PET-OMat-S (machine-learned potential) run on B7NSb6 (space group I-4m2, tetragonal) finished: energy of formation = 0.57 eV per atom
DFT (r2SCAN) run on PaFe3B (space group Pm-3m) finished: field gradient Vzz (Pa) = 0.00 ×10²¹ V/m², field gradient Vzz (Fe) = -4.77 ×10²¹ V/m², field gradient's asymmetry (Fe) = 0.00, field gradient Vzz (B) = 0.00 ×10²¹ V/m²